Calculated properties

Crystal, Symmetry, Functional, Remark, Result
YMgGa4, P-6m2, DFT-r2SCAN, -, stiffness matrix element C11 109 GPa; stiffness matrix element C12 85.6 GPa; stiffness matrix element C13 35.2 GPa; stiffness matrix element C33 101 GPa; stiffness matrix element C44 64.7 GPa
Cu₄CdHgSn₂Te₈, "Amm2, No. 38", PET-MAD-S 1.6+D3(BJ) (machine-learned potential), -, Hill shear modulus 15.50 GPa; modulus of elasticity (Hill average) 42.08 GPa; largest normal-mode wavenumber at the simulation cell's Brillouin-zone center 189.8 cm^-1; formation energy referenced to the I4̄2m phases of Cu₂CdSnTe₄ and Cu₂HgSnTe₄ -0.134 meV atom⁻¹; VRH Poisson's ratio 0.357; longitudinal sound speed in the polycrystalline material 3.314 km/s
MgAgSb, "Pnma, No. 62", DFT-r2SCAN, -, free-carrier plasma frequency 1.83 eV; r.m.s. Fermi speed 6.49 ×10⁵ m/s; ρ0 × λ 98.1 ×10⁻¹⁶ Ω m²; smallest principal plasma frequency 1.50 eV; maximum plasma frequency 2.34 eV; resistivity × MFP along the best axis 59.8 ×10⁻¹⁶ Ω m²
HfZr₂Pt₃Zn₃, "Amm2, No. 38", r²SCAN+rVV10, doubtful: it includes the strain energy of another functional's geometry, heat of formation -0.90 eV/atom
CaGa2TeO6, C2/c, DFT-HSE06, -, calculated bandgap 4.36 eV
Ca₂Ru₇B₈, "P4₂/m, No. 84", DFT-r2SCAN, -, mean atoms-in-molecules (AIM) basin volume for Ca 13.2 Å^3; mean atoms-in-molecules (AIM) basin volume for Ru 16.5 Å^3; mean atoms-in-molecules (AIM) basin volume for B 8.0 Å^3
TaTeS, "P2₁/m, No. 11", r²SCAN+rVV10, -, ε′(633 nm) 2.7; ε″(633 nm) 7.4
PtPaO₅, "C2/c, No. 15", DFT-r2SCAN, -, heat of formation -2.07 eV/atom
Pd₂Cu₂Ag₂Au, "C2/m, No. 12", DFT-r2SCAN, -, calculated band gap in the presence of spin-orbit coupling 0.00 eV
Ni₇GaAs₂, "I4/mmm, No. 139", DFT-r2SCAN, -, bulk modulus K 181 GPa
RhNi₄Cu₁₅, "P4/mmm, No. 123", DFT-PBEsol, -, heat of formation 0.03 eV/atom
Zn (0001) coating on C (110) (diamond structure), -, r²SCAN+rVV10 with HSE06 band edges, -, n-SBH 4.09 eV